{"compound": "Zr2VZnN", "space_group": "No. 123", "method": "r²SCAN", "E_hull [meV/atom]": 45, "cohesive energy Ec [eV/atom]": 5.36, "electronic DOS g(EF) [per eV per atom]": 0.16, "Sommerfeld constant without mass enhancement [mJ/(mol K²)]": 1.85, "ρ [g/cc]": 6.61}
{"compound": "CsAg2P2Se6", "space_group": "No. 2", "method": "r2SCAN+rVV10", "E_hull [meV/atom]": 32, "cohesive energy Ec [eV/atom]": 3.13, "electronic DOS g(EF) [per eV per atom]": 0.52, "Sommerfeld constant without mass enhancement [mJ/(mol K²)]": 13.4, "ρ [g/cc]": 4.79}
{"compound": "Nb2PdSn", "space_group": "No. 71", "method": "r²SCAN", "E_hull [meV/atom]": 15, "cohesive energy Ec [eV/atom]": 5.37, "electronic DOS g(EF) [per eV per atom]": 0.72, "Sommerfeld constant without mass enhancement [mJ/(mol K²)]": 6.80, "ρ [g/cc]": 9.67, "E_form (SOC) [eV/atom]": -0.315}
{"compound": "YScNi4", "space_group": "No. 216", "method": "r²SCAN", "E_hull [meV/atom]": 13, "cohesive energy Ec [eV/atom]": 4.88, "electronic DOS g(EF) [per eV per atom]": 0.50, "Sommerfeld constant without mass enhancement [mJ/(mol K²)]": 7.08, "ρ [g/cc]": 7.17}
{"compound": "EuPtH6", "space_group": "No. 166", "method": "r²SCAN", "E_hull [meV/atom]": 0.0, "cohesive energy Ec [eV/atom]": 3.23, "electronic DOS g(EF) [per eV per atom]": 0.04, "Sommerfeld constant without mass enhancement [mJ/(mol K²)]": 0.72, "ρ [g/cc]": 7.36, "E_form (SOC) [eV/atom]": -0.498}
{"compound": "Co6Ge5", "space_group": "No. 12", "method": "r²SCAN", "E_hull [meV/atom]": 83, "cohesive energy Ec [eV/atom]": 4.35, "electronic DOS g(EF) [per eV per atom]": 0.43, "Sommerfeld constant without mass enhancement [mJ/(mol K²)]": 11.2, "ρ [g/cc]": 8.81}
{"compound": "PdPt14Zn", "space_group": "No. 38", "method": "r²SCAN", "E_hull [meV/atom]": 37, "cohesive energy Ec [eV/atom]": 5.39, "electronic DOS g(EF) [per eV per atom]": 1.54, "Sommerfeld constant without mass enhancement [mJ/(mol K²)]": 57.9, "ρ [g/cc]": 19.84, "E_form (SOC) [eV/atom]": -0.074}
{"compound": "CaMn6AlGe5", "space_group": "Cm", "method": "r²SCAN", "E_hull [meV/atom]": 96, "cohesive energy Ec [eV/atom]": 3.64, "electronic DOS g(EF) [per eV per atom]": 0.40, "Sommerfeld constant without mass enhancement [mJ/(mol K²)]": 12.1, "ρ [g/cc]": 6.13}
{"compound": "VW", "space_group": "No. 11", "method": "r²SCAN", "E_hull [meV/atom]": 10, "cohesive energy Ec [eV/atom]": 6.39, "electronic DOS g(EF) [per eV per atom]": 0.90, "Sommerfeld constant without mass enhancement [mJ/(mol K²)]": 4.26, "ρ [g/cc]": 13.38, "E_form (SOC) [eV/atom]": -0.061}
{"compound": "ZrMoGe", "space_group": "No. 62", "method": "r²SCAN", "E_hull [meV/atom]": 0.0, "cohesive energy Ec [eV/atom]": 5.72, "electronic DOS g(EF) [per eV per atom]": 0.40, "Sommerfeld constant without mass enhancement [mJ/(mol K²)]": 2.85, "ρ [g/cc]": 8.23}
{"compound": "WRh", "space_group": "No. 51", "method": "r²SCAN", "E_hull [meV/atom]": 55, "cohesive energy Ec [eV/atom]": 6.85, "electronic DOS g(EF) [per eV per atom]": 0.69, "Sommerfeld constant without mass enhancement [mJ/(mol K²)]": 3.24, "ρ [g/cc]": 16.29, "E_form (SOC) [eV/atom]": -0.129}
{"compound": "Sr2PdPt4As3", "space_group": "P-4m2", "method": "r²SCAN", "E_hull [meV/atom]": 103, "cohesive energy Ec [eV/atom]": 4.66, "electronic DOS g(EF) [per eV per atom]": 0.46, "Sommerfeld constant without mass enhancement [mJ/(mol K²)]": 10.8, "ρ [g/cc]": 10.75, "E_form (SOC) [eV/atom]": -0.732}
{"compound": "U2Co6Al19", "space_group": "No. 12", "method": "r²SCAN", "E_hull [meV/atom]": 0.0, "cohesive energy Ec [eV/atom]": 4.38, "electronic DOS g(EF) [per eV per atom]": 0.31, "Sommerfeld constant without mass enhancement [mJ/(mol K²)]": 19.4, "ρ [g/cc]": 5.43, "E_form (SOC) [eV/atom]": -0.395}
{"compound": "AgAsSe", "space_group": "No. 62", "method": "r2SCAN+rVV10", "E_hull [meV/atom]": 48, "cohesive energy Ec [eV/atom]": 3.04, "electronic DOS g(EF) [per eV per atom]": 0.08, "Sommerfeld constant without mass enhancement [mJ/(mol K²)]": 0.54, "ρ [g/cc]": 5.78}
{"compound": "Fe5ZnGa2", "space_group": "No. 139", "method": "r²SCAN", "E_hull [meV/atom]": 23, "cohesive energy Ec [eV/atom]": 3.90, "electronic DOS g(EF) [per eV per atom]": 0.43, "Sommerfeld constant without mass enhancement [mJ/(mol K²)]": 8.08, "ρ [g/cc]": 8.06}
{"compound": "La2Rh4Sb3As", "space_group": "P-4m2", "method": "r²SCAN", "E_hull [meV/atom]": 25, "cohesive energy Ec [eV/atom]": 4.98, "electronic DOS g(EF) [per eV per atom]": 0.53, "Sommerfeld constant without mass enhancement [mJ/(mol K²)]": 12.5, "ρ [g/cc]": 8.90, "E_form (SOC) [eV/atom]": -0.962}